hexagonal Tc (0001) contact on trigonal MgCl2 (0001)
functional: r²SCAN+rVV10 with HSE06 band edges
remark: this method failed a lab check: a barrier's change between two metals on one substrate
n-type Schottky barrier height: 1.76 eV
p-type Schottky barrier height: 5.25 eV

Y4GaSnN (Cmcm)
functional: r²SCAN
plasmonic quality factor −ε1/ε2 at 633 nm: 0.03
αs (opaque sample): 52 %
luminous transmittance T_lum for a 10 nm thin film: 37 %
energy width ΔE of the hyperbolic window: 0.00 eV
mean imaginary part of the interband dielectric function from 800 to 2500 nm: 25

Pd3CoNa3O8 (C2/m)
functional: r²SCAN+U
ΔE_hull: 62 meV per atom
mass density: 5.47 g/cm3

GaAgO2 (Pna2_1)
functional: r²SCAN
ΔE_hull: 89 meV per atom
cohesive energy per atom: 4.18 eV per atom
mass density: 6.39 g/cm3

Cu3POSe3 (Cm), positive charge carriers (holes)
functional: r²SCAN + spin-orbit coupling
remark: The undoped crystal's own electrons and holes change the coefficient by 10 μV/K or more up to 10¹⁸ per cm³ at 600 K and up to 10¹⁹ at 900 K, and the second set's often at heavier doping and lower temperature too. Those values, of which some even have their sign reversed, hang on the gap, and on giving electrons and holes the same relaxation time. r2SCAN usually makes a gap too narrow. HSE06 gives these bands a gap of 1.28 eV
S (600 K, doping 1e+18 cm⁻³): 437 uV/K
S (600 K, doping 1e+19 cm⁻³): 356 uV/K
S (600 K, doping 1e+20 cm⁻³): 178 uV/K
S (600 K, doping 1e+21 cm⁻³): 70 uV/K

C16H14FeN6S4 (P-1)
functional: r²SCAN+rVV10 shifted to the HSE06 gap
calculated absorption onset relative to the band gap: 1.13 eV
energy at which direct absorption first reaches 10 per micrometre: 4.63 eV
direct optical absorption coefficient α at λ = 589 nm: 0.00 per μm
ideal PCE at 0.5 μm absorber thickness (direct transitions only): 5.5 %

RuCa2H6 (Fm-3m), electrons in the conduction band
functional: r²SCAN + spin-orbit coupling
S (900 K, doping 1e+18 cm⁻³): -688 uV/K
S (900 K, doping 1e+19 cm⁻³): -490 uV/K
S (900 K, doping 1e+20 cm⁻³): -295 uV/K
S (900 K, doping 1e+21 cm⁻³): -122 uV/K

BiCa2Ba2AsO (I4mm), positive charge carriers (holes)
functional: r²SCAN + spin-orbit coupling
remark: The undoped crystal's own electrons and holes change the coefficient by 10 μV/K or more up to 10¹⁹ per cm³ at 600 K and up to 10¹⁹ at 900 K, and the second set's often at heavier doping and lower temperature too. Those values hang on the gap, and on giving electrons and holes the same relaxation time. r2SCAN usually makes a gap too narrow. HSE06 gives these bands a gap of 0.39 eV
S (600 K, doping 1e+18 cm⁻³): 97 uV/K
S (600 K, doping 1e+19 cm⁻³): 250 uV/K
S (600 K, doping 1e+20 cm⁻³): 103 uV/K